Calculated properties

SrAuSn2 in Cmcm, (100) surface, ending in SrAuSn2 over SrAuSn2
functional: r2SCAN meta-GGA
direction-averaged surface stress (tensile positive): 0.6 N/m

tetragonal CaY3Zn4 in P4/mmm
functional: r2SCAN meta-GGA
4d orbital population per Y atom (occupied states): 2.6
normalized first moment of the occupied Y 4d projected density of states about E_F: -1.72 eV
3d orbital population per Zn atom (occupied states): 10
normalized first moment of the occupied Zn 3d projected density of states about E_F: -7.21 eV